DFT results

## Ba2CaSrNb2O9 [P-3m1]
MACE-MPA-0 (machine-learned potential) results
remark: doubtful: the cell and its end members may not have kept one structure
enthalpy of mixing ΔH_mix from the P-3m1 end members Ba3SrNb2O9 and Ca3SrNb2O9: 25.92 meV atom⁻¹